Calculated properties

Q: What does SCAN give for lanthanum yttrium oxide (La3YO6) (space group #148)?
A: The formation energy is -3.77 eV atom⁻¹.

Task: estimate the PBEsol result for Br1 Cl1 H2 O2 Sn1 Sr1 (space group #8).
Answer: formation energy -1.65 eV atom⁻¹